Simulation summary

[GGA-PBEsol] Mg4HgSeTe4 (I-4): unit-cell volume = 640.1 Å³, number of atoms in the cell = 20